First-principles data

Cl7K2Np (C2/c, no. 15) by r²SCAN+U => principal component of the electric field gradient at the potassium site 0.94 ×10²¹ V/m², EFG asymmetry parameter η at the K site 0.51, K quadrupolar coupling magnitude 1.37 MHz, highest K NQR frequency 0.715 MHz
Ga9Ir3Sc2 (Cmcm, no. 63) by r2SCAN => principal component of the electric field gradient at the scandium site 0.84 ×10²¹ V/m², EFG asymmetry parameter η at the Sc site 0.34, Sc quadrupolar coupling magnitude 4.45 MHz, highest Sc NQR frequency 0.943 MHz
TlMnGeCl6 (P312) by r²SCAN+U+rVV10 => principal component of the electric field gradient at the germanium site 0.048 ×10²¹ V/m², EFG asymmetry parameter η at the Ge site 0.01, Ge quadrupolar coupling magnitude 0.227 MHz, highest Ge NQR frequency 0.038 MHz, principal component of the electric field gradient at the chlorine site 12.0 ×10²¹ V/m², EFG asymmetry parameter η at the Cl site 0.79
Cl6LiRb2V (C2/m, no. 12) by r²SCAN+U => principal component of the electric field gradient at the lithium site 0.014 ×10²¹ V/m², EFG asymmetry parameter η at the Li site 0.03, Li quadrupolar coupling magnitude 0.014 MHz, highest Li NQR frequency 0.007 MHz
Fe2Ni3Rh (Cmmm, no. 65) by r2SCAN => principal component of the electric field gradient at the iron site 2.83 ×10²¹ V/m², EFG asymmetry parameter η at the Fe site 0.24, principal component of the electric field gradient at the rhodium site -0.77 ×10²¹ V/m², EFG asymmetry parameter η at the Rh site 0.01
AgBr2Cl (Cm, no. 8) by r²SCAN+rVV10 => principal component of the electric field gradient at the silver site 5.99 ×10²¹ V/m², EFG asymmetry parameter η at the Ag site 0.22, principal component of the electric field gradient at the chlorine site 12.1 ×10²¹ V/m², EFG asymmetry parameter η at the Cl site 0.15, Cl quadrupolar coupling magnitude 24.0 MHz, highest Cl NQR frequency 12.0 MHz
YNi2Sn2 (I4/mmm) by r2SCAN => principal component of the electric field gradient at the tin site 12.1 ×10²¹ V/m², EFG asymmetry parameter η at the Sn site 0.00
Rb3Ag2HgCl9 (P-3m1) by r²SCAN+rVV10 => principal component of the electric field gradient at the silver site -0.02 ×10²¹ V/m²